Computed values

formula & space group & theory & result \\
\hline
Cr1 Fe1 V2 & P4/mmm, tetragonal & r2SCAN meta-GGA & V$_{zz}$ at the V nucleus 0.53 ×10²¹ V/m²; EFG asymmetry (V) 0.00; V quadrupolar coupling constant C$_{Q}$ (absolute value) 0.668 MHz; highest V NQR frequency 0.143 MHz; V$_{zz}$ at the Cr nucleus 1.81 ×10²¹ V/m²; EFG asymmetry (Cr) 0.00 \\
C$_{13}$H$_{17}$BrCl$_{2}$N$_{2}$OPtS & P$\bar{1}$, triclinic & r2SCAN+rVV10 & V$_{zz}$ at the O nucleus 15.2 ×10²¹ V/m²; EFG asymmetry (O) 0.09; O quadrupolar coupling constant C$_{Q}$ (absolute value) 9.41 MHz; highest O NQR frequency 2.82 MHz; V$_{zz}$ at the S nucleus -8.17 ×10²¹ V/m²; EFG asymmetry (S) 0.60 \\
Pd2 Se3 & R$\bar{3}$c, rhombohedral & r2SCAN meta-GGA & V$_{zz}$ at the Se nucleus -19.4 ×10²¹ V/m²; EFG asymmetry (Se) 0.05 \\
Am6MoO12 & R-3 & r2SCAN meta-GGA & V$_{zz}$ at the Mo nucleus 6.01 ×10²¹ V/m²; EFG asymmetry (Mo) 0.00; Mo quadrupolar coupling constant C$_{Q}$ (absolute value) 3.20 MHz; highest Mo NQR frequency 0.960 MHz \\
Ac2 Np1 Rb2 S6 & C2/m, monoclinic & r2SCAN+rVV10 & V$_{zz}$ at the Rb nucleus -3.70 ×10²¹ V/m²; EFG asymmetry (Rb) 0.17; Rb quadrupolar coupling constant C$_{Q}$ (absolute value) 11.9 MHz; highest Rb NQR frequency 6.00 MHz; V$_{zz}$ at the Ac nucleus 20.6 ×10²¹ V/m²; EFG asymmetry (Ac) 0.08 \\
K1 Pm1 Se2 & R$\bar{3}$m, rhombohedral & r2SCAN+rVV10 & V$_{zz}$ at the K nucleus -1.15 ×10²¹ V/m²; EFG asymmetry (K) 0.00; K quadrupolar coupling constant C$_{Q}$ (absolute value) 1.67 MHz; highest K NQR frequency 0.836 MHz; V$_{zz}$ at the Se nucleus 0.13 ×10²¹ V/m²; EFG asymmetry (Se) 0.00 \\
B1 Ni1 Ru2 Y1 & P4/mmm, tetragonal & r2SCAN meta-GGA & V$_{zz}$ at the Ru nucleus -9.81 ×10²¹ V/m²; EFG asymmetry (Ru) 0.83; Ru quadrupolar coupling constant C$_{Q}$ (absolute value) 109 MHz; highest Ru NQR frequency 29.7 MHz; V$_{zz}$ at the B nucleus 0.26 ×10²¹ V/m²; EFG asymmetry (B) 0.00 \\
Sr7NbSi2N9 & P21/m & r2SCAN meta-GGA & V$_{zz}$ at the Nb nucleus 12.0 ×10²¹ V/m²; EFG asymmetry (Nb) 0.16; Nb quadrupolar coupling constant C$_{Q}$ (absolute value) 92.6 MHz; highest Nb NQR frequency 15.4 MHz \\
Ba1 S4 Tl1 V1 & P2$_{1}$/m, monoclinic & r2SCAN+rVV10 & V$_{zz}$ at the V nucleus -1.58 ×10²¹ V/m²; EFG asymmetry (V) 0.15; V quadrupolar coupling constant C$_{Q}$ (absolute value) 1.99 MHz; highest V NQR frequency 0.425 MHz \\
Al2 Cr1 Cu1 Ir2 Ti2 & P$\bar{4}$m2, tetragonal & r2SCAN meta-GGA & V$_{zz}$ at the Al nucleus 0.70 ×10²¹ V/m²; EFG asymmetry (Al) 0.97; Al quadrupolar coupling constant C$_{Q}$ (absolute value) 2.49 MHz; highest Al NQR frequency 0.663 MHz \\
Cu1 Si2 Y3 & Pnma, orthorhombic & r2SCAN meta-GGA & V$_{zz}$ at the Cu nucleus 3.98 ×10²¹ V/m²; EFG asymmetry (Cu) 0.34; Cu quadrupolar coupling constant C$_{Q}$ (absolute value) 21.2 MHz; highest Cu NQR frequency 10.8 MHz \\
CoS2 & Pnnm & r2SCAN meta-GGA & V$_{zz}$ at the Co nucleus 2.08 ×10²¹ V/m²; EFG asymmetry (Co) 0.69; Co quadrupolar coupling constant C$_{Q}$ (absolute value) 21.1 MHz; highest Co NQR frequency 4.29 MHz; V$_{zz}$ at the S nucleus 17.4 ×10²¹ V/m²; EFG asymmetry (S) 0.19 \\
Rb3IF8 & P63mc & r2SCAN meta-GGA & V$_{zz}$ at the Rb nucleus -3.85 ×10²¹ V/m²; EFG asymmetry (Rb) 0.03; Rb quadrupolar coupling constant C$_{Q}$ (absolute value) 12.4 MHz; highest Rb NQR frequency 6.21 MHz; V$_{zz}$ at the I nucleus -6.87 ×10²¹ V/m²; EFG asymmetry (I) 0.00 \\
MgNb$_{2}$O$_{6}$ (magnesium metaniobate) & Pbcn, orthorhombic & r2SCAN meta-GGA & V$_{zz}$ at the Mg nucleus 0.40 ×10²¹ V/m²; EFG asymmetry (Mg) 0.92; Mg quadrupolar coupling constant C$_{Q}$ (absolute value) 1.91 MHz; highest Mg NQR frequency 0.511 MHz; V$_{zz}$ at the Nb nucleus 7.58 ×10²¹ V/m²; EFG asymmetry (Nb) 0.25 \\
Cl8 Co2 Hg1 K1 & P$\bar{1}$, triclinic & r2SCAN+U+rVV10 & V$_{zz}$ at the K nucleus -0.41 ×10²¹ V/m²; EFG asymmetry (K) 0.81; K quadrupolar coupling constant C$_{Q}$ (absolute value) 0.599 MHz; highest K NQR frequency 0.330 MHz; V$_{zz}$ at the Co nucleus -5.03 ×10²¹ V/m²; EFG asymmetry (Co) 0.13 \\
Ag1 Cu3 Sr4 & Pmm2, orthorhombic & r2SCAN meta-GGA & V$_{zz}$ at the Ag nucleus 6.17 ×10²¹ V/m²; EFG asymmetry (Ag) 0.59 \\
Cu1 La2 Pt4 Sb3 & P$\bar{4}$m2, tetragonal & r2SCAN meta-GGA & V$_{zz}$ at the La nucleus -1.27 ×10²¹ V/m²; La quadrupolar coupling constant C$_{Q}$ (absolute value) 6.33 MHz; highest La NQR frequency 1.35 MHz; V$_{zz}$ at the Cu nucleus 2.23 ×10²¹ V/m²; EFG asymmetry (Cu) 0.00 \\
Sb2 Se1 Te2 & Pnma, orthorhombic & r2SCAN+rVV10 & V$_{zz}$ at the Se nucleus -35.9 ×10²¹ V/m²; EFG asymmetry (Se) 0.46 \\
Pd1 Rh2 Y5 & I4/mcm, tetragonal & r2SCAN meta-GGA & V$_{zz}$ at the Rh nucleus -6.93 ×10²¹ V/m²; EFG asymmetry (Rh) 0.29; V$_{zz}$ at the Pd nucleus -3.97 ×10²¹ V/m²; EFG asymmetry (Pd) 0.00; Pd quadrupolar coupling constant C$_{Q}$ (absolute value) 63.4 MHz; highest Pd NQR frequency 19.0 MHz \\
CsRbHI3 & Cmcm & r2SCAN+rVV10 & V$_{zz}$ at the Cs nucleus 4.74 ×10²¹ V/m²; EFG asymmetry (Cs) 0.65; Cs quadrupolar coupling constant C$_{Q}$ (absolute value) 0.393 MHz; highest Cs NQR frequency 0.080 MHz; V$_{zz}$ at the Rb nucleus -5.28 ×10²¹ V/m²; EFG asymmetry (Rb) 0.17 \\
Au1 Nb2 S6 & C2/m, monoclinic & r2SCAN+rVV10 & V$_{zz}$ at the Nb nucleus -5.42 ×10²¹ V/m²; EFG asymmetry (Nb) 0.90; Nb quadrupolar coupling constant C$_{Q}$ (absolute value) 41.9 MHz; highest Nb NQR frequency 6.51 MHz \\
C$_{6}$H$_{16}$Cl$_{2}$N$_{2}$ & P2$_{1}$/c, monoclinic & r2SCAN+rVV10 & V$_{zz}$ at the N nucleus 1.97 ×10²¹ V/m²; EFG asymmetry (N) 0.07; N quadrupolar coupling constant C$_{Q}$ (absolute value) 0.973 MHz; highest N NQR frequency 0.745 MHz; V$_{zz}$ at the Cl nucleus -1.86 ×10²¹ V/m²; EFG asymmetry (Cl) 0.78 \\
B1 Cu1 La1 O5 Ra1 & P4bm, tetragonal & r2SCAN+U & V$_{zz}$ at the Ra nucleus 18.0 ×10²¹ V/m²; EFG asymmetry (Ra) 0.00; V$_{zz}$ at the La nucleus 1.69 ×10²¹ V/m²; EFG asymmetry (La) 0.00; La quadrupolar coupling constant C$_{Q}$ (absolute value) 8.43 MHz; highest La NQR frequency 1.81 MHz \\
Fe1 In1 Rh2 & P4/mmm, tetragonal & r2SCAN meta-GGA & V$_{zz}$ at the Rh nucleus -1.28 ×10²¹ V/m²; EFG asymmetry (Rh) 0.90; V$_{zz}$ at the Fe nucleus 1.86 ×10²¹ V/m²; EFG asymmetry (Fe) 0.00; V$_{zz}$ at the In nucleus 2.32 ×10²¹ V/m²; EFG asymmetry (In) 0.00 \\
Al3 Ni12 W1 & P4/mmm, tetragonal & r2SCAN meta-GGA & V$_{zz}$ at the W nucleus 4.22 ×10²¹ V/m²; EFG asymmetry (W) 0.00 \\
Pd2 Se3 Ta1 & P2$_{1}$/m, monoclinic & r2SCAN+rVV10 & V$_{zz}$ at the Ta nucleus 5.95 ×10²¹ V/m²; EFG asymmetry (Ta) 0.47; Ta quadrupolar coupling constant C$_{Q}$ (absolute value) 456 MHz; highest Ta NQR frequency 95.5 MHz \\
Ac1 O9 Rb3 U2 & P$\bar{3}$m1, trigonal & r2SCAN meta-GGA & V$_{zz}$ at the Ac nucleus -11.8 ×10²¹ V/m²; EFG asymmetry (Ac) 0.00; V$_{zz}$ at the U nucleus 11.9 ×10²¹ V/m²; EFG asymmetry (U) 0.00 \\
Ga2 Ru2 V3 & R$\bar{3}$m, rhombohedral & r2SCAN meta-GGA & V$_{zz}$ at the Ru nucleus 2.82 ×10²¹ V/m²; EFG asymmetry (Ru) 0.00; Ru quadrupolar coupling constant C$_{Q}$ (absolute value) 31.4 MHz; highest Ru NQR frequency 9.42 MHz; V$_{zz}$ at the Ga nucleus 3.38 ×10²¹ V/m²; EFG asymmetry (Ga) 0.00 \\
C$_{2}$H$_{2}$BrN$_{3}$ & Pbca, orthorhombic & r2SCAN+rVV10 & V$_{zz}$ at the Br nucleus 79.7 ×10²¹ V/m²; EFG asymmetry (Br) 0.06; Br quadrupolar coupling constant C$_{Q}$ (absolute value) 595 MHz; highest Br NQR frequency 298 MHz \\
Tb2O2Se & P-3m1 & r2SCAN meta-GGA & V$_{zz}$ at the O nucleus -1.84 ×10²¹ V/m²; EFG asymmetry (O) 0.00; O quadrupolar coupling constant C$_{Q}$ (absolute value) 1.14 MHz; highest O NQR frequency 0.342 MHz; V$_{zz}$ at the Se nucleus 6.01 ×10²¹ V/m²; EFG asymmetry (Se) 0.00 \\
KTl2CaCl5 & Cmc21 & r2SCAN+rVV10 & V$_{zz}$ at the K nucleus -2.80 ×10²¹ V/m²; EFG asymmetry (K) 0.77; K quadrupolar coupling constant C$_{Q}$ (absolute value) 4.08 MHz; highest K NQR frequency 2.24 MHz; V$_{zz}$ at the Ca nucleus 1.18 ×10²¹ V/m²; EFG asymmetry (Ca) 0.38 \\
Al3 Ni2 Sc1 & P6/mmm, hexagonal & r2SCAN meta-GGA & V$_{zz}$ at the Ni nucleus 0.80 ×10²¹ V/m²; EFG asymmetry (Ni) 0.30; Ni quadrupolar coupling constant C$_{Q}$ (absolute value) 3.12 MHz; highest Ni NQR frequency 1.58 MHz \\